DFT-r2SCAN gives Sr2Pd6InP [Pmmn] a first-neighbor distance r(Pd–P) of 2.30 Å, a first-neighbor distance r(Pd–In) of 2.65 Å and a first-neighbor distance r(Sr–Pd) of 3.06 Å.

DFT-r2SCAN gives BiSn8Ba3 [P3m1, #156] a Sn–Sn nearest-neighbor distance of 3.00 Å, a first-neighbor distance r(Sn–Bi) of 3.15 Å and a first-neighbor distance r(Ba–Sn) of 3.69 Å.

r²SCAN+rVV10 predicts that YSrBr5 [P2_1/m, #11] has a first-neighbor distance r(Y–Br) of 2.81 Å and a first-neighbor distance r(Sr–Br) of 3.00 Å.

DFT-r2SCAN gives Sc2Sr2BaO6 [I4/mmm, #139] a first-neighbor distance r(Sc–O) of 1.93 Å, a first-neighbor distance r(Sr–O) of 2.41 Å and a first-neighbor distance r(Ba–O) of 2.76 Å.

r²SCAN+rVV10 gives AuPbF5 [C2/c, #15] a first-neighbor distance r(Au–F) of 1.93 Å and a first-neighbor distance r(Pb–F) of 2.24 Å.

DFT-r2SCAN gives ZnMn4Nb [F-43m, #216] a Mn–Mn nearest-neighbor distance of 2.40 Å, a first-neighbor distance r(Mn–Zn) of 2.85 Å and a first-neighbor distance r(Nb–Mn) of 2.85 Å.

r²SCAN+U predicts that MnAg3F8 [C222, #21] has a first-neighbor distance r(Mn–F) of 1.81 Å and a first-neighbor distance r(Ag–F) of 2.15 Å.

r²SCAN+U predicts that VYO3 [P6_3cm, #185] has a first-neighbor distance r(V–O) of 1.88 Å and a first-neighbor distance r(Y–O) of 2.23 Å.